DFT results

crystal; symmetry; method; result
Be12 V1; I4/mmm; DFT-r2SCAN; "rms displacement along one axis at 0 K (V) 0.038 Å; rms displacement along one axis at 0 K (Be) 0.063 Å"
alpha-MnTe; P63/mmc; r2SCAN+rVV10; "rms displacement along one axis at 0 K (Mn) 0.054 Å; rms displacement along one axis at 0 K (Te) 0.039 Å"